Simulation summary

Crystal & Space group & System & Method & Longest Na bond length in the first coordination shell [Å] & ε_⊥ (normal to the (100) plane) [%] \\
\hline
Na2AuCoO4 & Pm & -1% biaxial strain in the (100) plane & PBEsol & 2.570 & 0.214 \\